1. Rb2KNaCu2As2 in Pm: hybrid DFT (HSE06) mean atomic volume 28.8 Å^3/atom
2. Na2Zn(SeO4)2·2H2O in P-1, triclinic: DFT (r2SCAN) E_above_hull 0.0 meV atom⁻¹, E_coh 3.67 eV/atom, density 3.52 g/cm³
3. Sr2Au6SiAs in Pmmn, orthorhombic: DFT (r2SCAN) principal component of the electric field gradient at the strontium site -2.49 ×10²¹ V/m², EFG asymmetry (Sr) 0.67, magnitude of C_Q(Sr) 18.4 MHz, highest nuclear quadrupole resonance frequency of strontium 2.95 MHz, principal component of the electric field gradient at the silicon site 1.12 ×10²¹ V/m²
4. theta-Al2O3, Be incorporated on the Al sublattice (BeAl), site multiplicity 4, Wyckoff letter i, coordinates 0.09, 0, 0.3: r²SCAN with HSE06 band edges (remark: further charges may be stable) acceptor level (0/1-) above E_v 1.95 eV, acceptor level (0/1-) below E_c 4.61 eV